Simulation summary

- HfRuI6 (P-31m), +0.75% biaxial strain in the (0001) plane: r²SCAN+D3(BJ) lowest zone-center optical phonon frequency (negative if imaginary) -47.63 1/cm
- ScZrRuFe (F-43m, #216), -2.25% biaxial strain in the (001) plane, other dimensions held: PET-OMat-S (machine-learned potential) lowest zone-center optical phonon frequency (negative if imaginary) 184.5 1/cm
- B2 CoFe (Pm-3m), +1.2% biaxial strain in the (110) plane: HISS lowest zone-center optical phonon frequency (negative if imaginary) 268.6 1/cm
- Ga6Si5 (R-3c, #167): HSE lowest zone-center optical phonon frequency (negative if imaginary) 52.13 1/cm
- ordered In0.25Al0.75Sb0.25As0.75 (P3m1, #156), +3% biaxial strain in the (10-10) plane, other dimensions held: PET-OMat-S (machine-learned potential) lowest zone-center optical phonon frequency (negative if imaginary) 42.77 1/cm
- Ge2SnS2Te (P3m1): PET-OMAD-S (machine-learned potential) lowest zone-center optical phonon frequency (negative if imaginary) 48.85 1/cm
- CaCu3Si (I4mm, #107): PET-OMat-S (machine-learned potential) lowest zone-center optical phonon frequency (negative if imaginary) 55.05 1/cm
- Ta3Cu (P4/mmm, #123): r²SCAN lowest zone-center optical phonon frequency (negative if imaginary) 110.5 1/cm